Calculated properties

compound	symmetry	functional	misfit strain for the best symmetry-preserving match to Ge(001) [%]	smallest commensurate supercell area on Ge(001) with at most 2% strain [Å²]	misfit strain ε on Ge(001) (optimal simple match with symmetry preserved) [%]	misfit strain for the best simple lattice match to Ge(001) [%]
AlGaCu2S4	I-4	DFT-r2SCAN	6.9	145	6.88	6.9